DFT results

| compound | space group | method | calculated smallest direct band-gap energy Eg,dir [eV] | calculated band gap including spin-orbit coupling [eV] |
|---|---|---|---|---|
| hexagonal CuNbS₂ | P6₃/mmc | HSE06 hybrid DFT | 1.37 | 0.44 |